Calculated properties

Crystal, Symmetry, Functional, Remark, Result
trigonal lutetium oxyselenide, "P-3m1, trigonal", DFT-r2SCAN, -, total spin moment 0.00 μB/formula unit
orthorhombic YThW2N6, "Imm2, orthorhombic", DFT-r2SCAN, -, total magnetic moment 0.00 μB per formula unit
tetragonal Ta4ReSb4, "I4/m, tetragonal", DFT-r2SCAN, -, net magnetic moment 0.00 μB per formula unit
monoclinic HfVS4, "P2/c, monoclinic", r²SCAN+rVV10, another spin order may be lower, magnetic moment 1.01 μB/formula unit
rhombohedral CoBTe3, "R-3, rhombohedral", r²SCAN+rVV10, -, magnetic moment per formula unit 0.00 μB
NbCoSi, Pnma, r²SCAN+rVV10, -, total magnetic moment 0.00 μB per formula unit
orthorhombic CaFeOS, "Cmc21, orthorhombic", DFT-PBE, -, magnetic moment per formula unit 0.00 μB
orthorhombic lithium metaphosphate, "Aem2, orthorhombic", DFT-r2SCAN, -, magnetic moment per formula unit 0.00 μB
tetragonal CrPb4S2Te3, "I4mm, tetragonal", DFT-HSE06, another spin order may be lower, magnetic moment 3.98 μB per formula unit
cubic NbIrSb, "F-43m, cubic", DFT-r2SCAN, -, net magnetic moment per f.u. 0.98 μ_B
trigonal sodium bismuth fluoride, "P3, trigonal", DFT-r2SCAN, -, magnetic moment 0.00 μB per formula unit
trigonal Cs2LiVCl6, "P-3m1, trigonal", r²SCAN+U+rVV10, -, net magnetic moment per f.u. 0.00 μ_B
LaAg3Al4O12, Im-3, DFT-r2SCAN, -, net magnetic moment 0.00 μB/formula unit
A15 Mo3Os, "Pm-3n, cubic", DFT-r2SCAN, -, total spin moment 0.00 μB per formula unit
monoclinic MnPtSe4, "C2/m, monoclinic", DFT-HSE06, not the ground state, net moment per formula unit 3.12 μB
YCuOS, Cmme, r²SCAN+D4, -, magnetic moment per formula unit 0.00 μB